Calculated properties

* tetragonal FePdPt$_{2}$ intermetallic (P4/mmm, No. 123): DFT-PBEsol volume per atom 14 Å3/atom
* Sc2(CN2)3 (R-3c), N vacancy: DD-RSH-CAM (1+/0) thermodynamic transition level above the valence band edge 4.63 eV, (1+/0) thermodynamic transition level below the conduction band edge 1.35 eV, (0/2−) thermodynamic transition level above the valence band edge 4.91 eV, (0/2−) thermodynamic transition level below the conduction band edge 1.07 eV